Computed values

| formula | space group | theory | remark | total magnetic moment per formula unit [μB] |
|---|---|---|---|---|
| CoNi2Fe3 intermetallic | P3m1, #156 | PBE | another spin order may be lower | 10.87 |